Computed values

VLi7As4 (C2/c) was studied in r2SCAN, where its electron DOS effective mass equals 3.9 mₑ, its effective density of states for electrons at T = 300 K equals 1.9e+20 cm^-3, its energy separation to the next conduction band equals 0.00 eV, its hole effective mass m_h* equals 1.3 mₑ, its hole DOS effective mass equals 2.8 mₑ and its effective density of states in the valence band at 300 K equals 1.2e+20 cm^-3.
C15H10N2S (P-1) was studied in r2SCAN+rVV10, where its electron DOS effective mass equals 2.8 mₑ, its effective density of states for electrons at T = 300 K equals 1.2e+20 cm^-3, its energy separation to the next conduction band equals 0.08 eV, its hole effective mass m_h* equals 14 mₑ, its hole DOS effective mass equals 7.4 mₑ and its effective density of states in the valence band at 300 K equals 5e+20 cm^-3.
Ag8GeS6 (Pmn2_1) was studied in r2SCAN, where its electron DOS effective mass equals 0.14 mₑ, its effective density of states for electrons at T = 300 K equals 1.3e+18 cm^-3, its energy separation to the next conduction band equals 1.13 eV, its hole effective mass m_h* equals 1.8 mₑ, its hole DOS effective mass equals 3.1 mₑ and its effective density of states in the valence band at 300 K equals 1.4e+20 cm^-3.
Within r2SCAN, Sr3CaN2Cl2 (Cm) is found to have an electron DOS effective mass of 1.2 mₑ, an effective density of states for electrons at T = 300 K of 3.3e+19 cm^-3, an energy separation to the next conduction band of 0.49 eV, a hole effective mass m_h* of 14 mₑ, a hole DOS effective mass of 16 mₑ and an effective density of states in the valence band at 300 K of 1.7e+21 cm^-3.
Ag2PbSnF8 (P2/m) was studied in r2SCAN, where its electron DOS effective mass equals 0.98 mₑ, its effective density of states for electrons at T = 300 K equals 2.4e+19 cm^-3, its energy separation to the next conduction band equals 1.56 eV, its hole effective mass m_h* equals 8.1 mₑ, its hole DOS effective mass equals 11 mₑ and its effective density of states in the valence band at 300 K equals 9e+20 cm^-3.
Within r2SCAN+rVV10, InTlK2Cl6 (R3) is found to have an electron DOS effective mass of 1.5 mₑ, an effective density of states for electrons at T = 300 K of 4.8e+19 cm^-3, an energy separation to the next conduction band of 1.83 eV, a hole effective mass m_h* of 1.9 mₑ, a hole DOS effective mass of 4.4 mₑ and an effective density of states in the valence band at 300 K of 2.3e+20 cm^-3.
Within r2SCAN+rVV10, Pu2ScLi3Te6 (C2/m) is found to have an electron DOS effective mass of 11 mₑ, an effective density of states for electrons at T = 300 K of 9.3e+20 cm^-3, an energy distance to the next-lowest conduction band with the same spin orientation of 0.00 eV, a hole effective mass m_h* of 0.62 mₑ, a hole DOS effective mass of 1.1 mₑ and an effective density of states in the valence band at 300 K of 2.9e+19 cm^-3.
Within r2SCAN, Ag3SbF12 (P-1) is found to have an electron DOS effective mass of 1.5 mₑ, an effective density of states for electrons at T = 300 K of 4.8e+19 cm^-3, an energy distance to the next-lowest conduction band with the same spin orientation of 0.81 eV, an absolute energy difference between the majority- and minority-spin conduction band edges of 0.12 eV, a hole effective mass m_h* of 3.6 mₑ and a hole DOS effective mass of 4.2 mₑ.
Within r2SCAN+rVV10, MgNa3Rb3Br8 (R-3m) is found to have an electron DOS effective mass of 0.39 mₑ, an effective density of states for electrons at T = 300 K of 6e+18 cm^-3, an energy separation to the next conduction band of 1.17 eV, a hole effective mass m_h* of 4.5 mₑ, a hole DOS effective mass of 7.6 mₑ and an effective density of states in the valence band at 300 K of 5.2e+20 cm^-3.
Within r2SCAN+rVV10, C12H10N2S2Sn (P-1) is found to have an electron DOS effective mass of 5.3 mₑ, an effective density of states for electrons at T = 300 K of 3.1e+20 cm^-3, an energy separation to the next conduction band of 0.20 eV, a hole effective mass m_h* of 7.5 mₑ, a hole DOS effective mass of 7.1 mₑ and an effective density of states in the valence band at 300 K of 4.8e+20 cm^-3.
Within r2SCAN, CrAuS4 (P2/m) is found to have an electron DOS effective mass of 1.3 mₑ, an effective density of states for electrons at T = 300 K of 3.6e+19 cm^-3, an energy distance to the next-lowest conduction band with the same spin orientation of 0.04 eV, a hole effective mass m_h* of 0.59 mₑ, a hole DOS effective mass of 0.60 mₑ and an effective density of states in the valence band at 300 K of 1.2e+19 cm^-3.
Within r2SCAN, KPdF4 (Cmcm) is found to have an electron DOS effective mass of 3.4 mₑ, an effective density of states for electrons at T = 300 K of 1.6e+20 cm^-3, an energy distance to the next-lowest conduction band with the same spin orientation of 0.38 eV, a hole effective mass m_h* of 0.49 mₑ, a hole DOS effective mass of 3.0 mₑ and an effective density of states in the valence band at 300 K of 1.3e+20 cm^-3.
CaAsF7 (P-1) was studied in r2SCAN, where its electron DOS effective mass equals 1.0 mₑ, its effective density of states for electrons at T = 300 K equals 2.7e+19 cm^-3, its energy separation to the next conduction band equals 0.76 eV, its hole effective mass m_h* equals 26 mₑ, its hole DOS effective mass equals 23 mₑ and its effective density of states in the valence band at 300 K equals 2.7e+21 cm^-3.
Within r2SCAN+rVV10, C13H10CdCl2N6 (P-1) is found to have an electron DOS effective mass of 2.5 mₑ, an effective density of states for electrons at T = 300 K of 9.9e+19 cm^-3, an energy separation to the next conduction band of 0.16 eV, a hole effective mass m_h* of 12 mₑ, a hole DOS effective mass of 12 mₑ and an effective density of states in the valence band at 300 K of 1e+21 cm^-3.
Cr2PdO6 (Pnnm) was studied in r2SCAN+U, where its electron DOS effective mass equals 18 mₑ, its effective density of states for electrons at T = 300 K equals 1.9e+21 cm^-3, its energy distance to the next-lowest conduction band with the same spin orientation equals 0.00 eV, its hole effective mass m_h* equals 4.7 mₑ, its hole DOS effective mass equals 4.2 mₑ and its effective density of states in the valence band at 300 K equals 2.1e+20 cm^-3.
Within r2SCAN+rVV10, C8H5FeNO2 (P2_12_12_1) is found to have an electron DOS effective mass of 5.7 mₑ, an effective density of states for electrons at T = 300 K of 3.4e+20 cm^-3, an energy separation to the next conduction band of 0.00 eV, a hole DOS effective mass of 22 mₑ, an effective density of states in the valence band at 300 K of 2.7e+21 cm^-3 and an energy offset between the first and second valence bands of 0.00 eV.
K2PbRh2O6 (C2/m) was studied in r2SCAN, where its electron DOS effective mass equals 0.85 mₑ, its effective density of states for electrons at T = 300 K equals 2e+19 cm^-3, its energy separation to the next conduction band equals 0.98 eV, its hole effective mass m_h* equals 4.5 mₑ, its hole DOS effective mass equals 8.2 mₑ and its effective density of states in the valence band at 300 K equals 5.8e+20 cm^-3.
Within r2SCAN, corundum-type rhodium(III) oxide is found to have an electron DOS effective mass of 6.7 mₑ, an effective density of states for electrons at T = 300 K of 4.4e+20 cm^-3, an energy separation to the next conduction band of 0.21 eV, a hole effective mass m_h* of 3.1 mₑ, a hole DOS effective mass of 3.3 mₑ and an effective density of states in the valence band at 300 K of 1.5e+20 cm^-3.
CuHoS2 (Pnma) was studied in r2SCAN, where its electron DOS effective mass equals 2.1 mₑ, its effective density of states for electrons at T = 300 K equals 7.6e+19 cm^-3, its energy separation to the next conduction band equals 0.00 eV, its hole effective mass m_h* equals 1.1 mₑ, its hole DOS effective mass equals 1.1 mₑ and its effective density of states in the valence band at 300 K equals 3e+19 cm^-3.
Within r2SCAN, TaBiSr2O6 (C2/m) is found to have an electron DOS effective mass of 0.57 mₑ, an effective density of states for electrons at T = 300 K of 1.1e+19 cm^-3, an energy separation to the next conduction band of 0.33 eV, a hole effective mass m_h* of 0.54 mₑ, a hole DOS effective mass of 0.94 mₑ and an effective density of states in the valence band at 300 K of 2.3e+19 cm^-3.
Within r2SCAN+rVV10, LaTl2RbCl6 (R3) is found to have an electron DOS effective mass of 23 mₑ, an effective density of states for electrons at T = 300 K of 2.7e+21 cm^-3, an energy separation to the next conduction band of 0.07 eV, a hole effective mass m_h* of 4.2 mₑ, a hole DOS effective mass of 4.2 mₑ and an effective density of states in the valence band at 300 K of 2.1e+20 cm^-3.
Within r2SCAN+rVV10, AgY2LiTe4 (P2/m) is found to have an electron DOS effective mass of 0.71 mₑ, an effective density of states for electrons at T = 300 K of 1.5e+19 cm^-3, an energy separation to the next conduction band of 0.04 eV, a hole effective mass m_h* of 0.40 mₑ, a hole DOS effective mass of 1.0 mₑ and an effective density of states in the valence band at 300 K of 2.6e+19 cm^-3.
Within r2SCAN, Na2PdCr2O8 (P-1) is found to have an electron DOS effective mass of 2.8 mₑ, an effective density of states for electrons at T = 300 K of 1.2e+20 cm^-3, an energy separation to the next conduction band of 0.68 eV, a hole effective mass m_h* of 4.3 mₑ, a hole DOS effective mass of 11 mₑ and an effective density of states in the valence band at 300 K of 8.6e+20 cm^-3.
Within r2SCAN, HfRbCsF6 (P-31c) is found to have an electron DOS effective mass of 0.58 mₑ, an effective density of states for electrons at T = 300 K of 1.1e+19 cm^-3, an energy separation to the next conduction band of 1.04 eV, a hole effective mass m_h* of 22 mₑ, a hole DOS effective mass of 23 mₑ and an effective density of states in the valence band at 300 K of 2.7e+21 cm^-3.